Simulation summary

Formula & Symmetry & Theory & Remark & Result \\
\hline
SbAsBr$_{6}$ & R3 & HSE06 & - & calculated least direct gap 3.42 eV \\
NbRh & P4/mmm & PBEsol & doubtful & phonon-limited resistivity at 300 K 15.2 μΩ cm \\